Calculated properties

monoclinic GeTiO4 [P2/c, no. 13] / DFT-r2SCAN / ρ_calc: 5.247 g/cm3 / average nearest-neighbor distance ⟨dNN⟩: 1.883 Å / a-axis lattice constant: 4.448 Å / cell parameter along the b axis: 5.408 Å / cell parameter along the c axis: 4.855 Å / conventional unit-cell parameter β: 91.10 °
non-crystalline Ti0.6Pb0.4O1.6 / r2SCAN+rVV10 (remark: a learned potential made the glass) / density d: 5.95 g/cm3
In3P2As [I-4m2] / DFT-r2SCAN / ρ_calc: 5.003 g/cm3 / average nearest-neighbor distance ⟨dNN⟩: 2.577 Å / a-axis lattice constant: 4.225 Å / cell parameter along the c axis: 17.90 Å / ⟨dNN⟩ (In site, 4-fold coordination): 2.586 Å
non-crystalline Hf0.51La0.49O1.755 / r2SCAN+rVV10 (remark: a learned potential made the glass) / density d: 7.75 g/cm3
monoclinic CdHgO2 [C2/m, no. 12] / r2SCAN+rVV10 / ρ_calc: 9.53 g/cm3 / energy relative to competing phases: -13 meV/atom / cohesive energy: 2.84 eV/atom
hexagonal SnFe3Si2 [P6/mmm, no. 191] / DFT-r2SCAN / ρ_calc: 6.52 g/cm3 / energy relative to competing phases: 163 meV/atom / cohesive energy: 4.47 eV/atom / density of states at the Fermi level: 0.54 per eV per atom
CrAl [Pm-3m] / DFT-r2SCAN / ρ_calc: 4.51 g/cm3 / cohesive energy: 3.77 eV/atom / density of states at the Fermi level: 0.342 per eV per atom
orthorhombic InBi2S4 [Pbam, no. 55] / DFT-r2SCAN / ρ_calc: 6.34 g/cm3
tetragonal GaAuTi2 [P4/mmm, no. 123] / DFT-r2SCAN / ρ_calc: 9.25 g/cm3
HfZr3C2 [R-3m] / DFT-r2SCAN / ρ_calc: 7.66 g/cm3 / energy relative to competing phases: 6 meV/atom / cohesive energy: 7.19 eV/atom / density of states at the Fermi level: 0.30 per eV per atom
tetragonal ZnCu2CaO4 [P4_2/mmc, no. 131] / DFT-r2SCAN / ρ_calc: 5.63 g/cm3 / energy relative to competing phases: 94 meV/atom / cohesive energy: 4.36 eV/atom
a-Ni29Zr71 / DFT-r2SCAN (remark: a learned potential made the glass) / volumetric mass density: 7.015 g/cm3 / CN_avg: 12.367 / bond length averaged over all bonds: 3.025 Å / formation energy E_f: -0.153 eV/atom